According to a learned potential, Cu7Sb (P-6m2) (pair: Cu Sb) has a minimum energy cost of exchanging two atoms (MLIP) of -0.28 eV and a ΔE of the lowest-energy competing ordering in a small cell (machine-learning potential) of -4 meV per atom. At the r2SCAN+rVV10 level, CsNa2Cu2Cl7 (P2/c) shows a ρ_calc of 3.19 g/cm3, a decomposition energy (negative if stable) of 62 meV per atom and a cohesion energy of 3.18 eV/atom.